compound, space group, method, result
rhombohedral AgSbTe2, -, r²SCAN+rVV10, D(EF) with spin-orbit interaction 0.25 per eV per atom
TiTaPt6, P4/mmm, r²SCAN, D(EF) with spin-orbit interaction 0.77 per eV per atom; SOC-corrected cohesive energy 6.13 eV per atom